DFT results

tetragonal TaV₂Sn intermetallic (space group P4/mmm) | r²SCAN | CIE 1976 lightness 79 | CIELAB a* 0.00 | b* 4 | C*ab 4
hexagonal niobium cobalt germanide NbCoGe (space group P6₃mc) | HSE06 | lowest ω_opt(Γ) (< 0 if imaginary) 138.9 cm^-1
tetragonal LiScSn₂ intermetallic (space group P4/mmm) | r²SCAN | atomic volume 21.4 Å³ per atom
2H delafossite CuAlO₂, sheared by +4.5% between the [11̄00] and [0001] axes | GLLB-SC | calculated VBM–CBM gap 3.34 eV
tetragonal Ti₄MoCo₅ intermetallic (space group P4/mmm) | r²SCAN | stiffness matrix element C11 275 GPa | stiffness matrix element C12 114 GPa | stiffness matrix element C13 125 GPa | stiffness matrix element C33 276 GPa | stiffness matrix element C44 98.0 GPa | stiffness matrix element C66 99.0 GPa
tetragonal FePt₂Ni intermetallic (space group P4/mmm), sheared by +4.5% between the [110] and [001] axes | r2SCAN-L | DOS within ~0.2 eV of EF 0.773 states/eV per atom | avg. Fermi velocity vF 3.546 10⁵ m/s | DOS spin polarization near EF -55.84 % | largest on-site spin moment 3.228 μB | energy difference ΔE with respect to the unstrained lattice 8.946 meV/atom | τ 4.797 GPa
monoclinic indium aluminum arsenide InAl₂As₃ (space group Cc), arsenic interstitial (Asᵢ), at the defect's most favorable μ limit | r2SCAN+rVV10 with HSE06 band edges (remark: further charges may be stable) | defect formation energy at mid-gap 3.28 eV
RbInCrBr6 (space group P312) | r2SCAN+U+rVV10 shifted to the HSE06 gap | calculated E_onset − Eg 0.03 eV | direct absorption edge (α = 10 μm⁻¹) 2.41 eV | linear absorption coefficient (direct transitions, 589 nm) 0.00 per μm | limiting efficiency of a 0.5-micrometre-thick solar cell based on the direct absorption spectrum 8.6 %
wurtzite-stannite Cu₂CdSnS₄, copper-on-cadmium antisite defect (Cu(Cd)) | r2SCAN with HSE06 band edges | unpaired-spin count for q = 0 1 | unpaired-spin count for q = -1 0.00
monoclinic HfO₂ (space group P2₁/c), lanthanum substituting for hafnium adjacent to fluorine substituting for oxygen (La(Hf)–F(O)) | HSE06 (remark: the host may rearrange around F_O–La_Hf(+2); the host may rearrange around La_Hf(+1)) | binding energy for F(O)⁺ + La(Hf)⁺ -> (F(O)–La(Hf))²⁺ (positive if bound) 0.20 eV
hexagonal perovskite Ba₅Ta₄O₁₅, tantalum interstitial (Taᵢ), at the defect's most favorable μ limit | r2SCAN with HSE06 band edges (remark: further charges may be stable) | formation energy at the VBM for charge state +5 -16.23 eV | formation energy at the VBM for charge state +4 -12.85 eV | formation energy at the VBM for charge state +3 -9.61 eV | formation energy at the VBM for charge state +2 -5.29 eV
PoSe (space group P1) | r2SCAN+rVV10 | ΔE_hull 1 meV/atom | atomisation energy per atom 2.63 eV per atom | calculated density 7.71 g/cm³ | spin-orbit-corrected formation energy per atom -0.048 eV per atom